First-principles data

Calculations on Pm-3m TiIr₃(110)/Pbam Ca₂SnO₄(101) with r2SCAN+rVV10 yield a shortest distance across the interface of 1.85 Å and an interface dipole (ID) of 0.72 eV. With r2SCAN+rVV10, we obtain for Im-3m Ta(110) on Cm ScAl3N4(010) [wurtzite (11-20)] a shortest distance across the interface of 2.01 Å and an interface dipole (ID) of 2.12 eV. With r2SCAN+rVV10, we obtain for Pm-3m TiRu(100)/I4/mcm RbN₃(001) a shortest distance across the interface of 1.97 Å and an interface dipole (ID) of 0.06 eV. With r2SCAN+rVV10, we obtain for R3c BiAlO3(11-20) on C2/c Nb2O5(100) a shortest distance across the interface of 1.82 Å.